{"formula": "Sn3La7N2", "sg": "#65", "xc": "r2SCAN, with independent particles", "k_film(193 nm)": 1.90, "n_film(193 nm)": 1.02, "absorber thickness for OD = 3 at λ = 193 nm [nm]": 59}
{"formula": "SnTa3", "sg": "#223", "xc": "r2SCAN, with independent particles", "k_film(193 nm)": 2.30, "n_film(193 nm)": 1.81, "absorber thickness for OD = 3 at λ = 193 nm [nm]": 46}